Computed values

Calculations on monoclinic NbSe₃(101̄) on a cubic C(110) substrate with r2SCAN+rVV10 with HSE06 band edges (remark: this method failed a lab check: a barrier's change between two metals on one substrate) yield an n-type Schottky barrier height of 3.64 eV and a p-type Schottky barrier height of 1.67 eV.